First-principles data

formula & symmetry & functional & unit-cell volume (Z = 1) [Å³] \\
\hline
Sc3ZrCu2 & P4/mmm & r2SCAN & 115.3 \\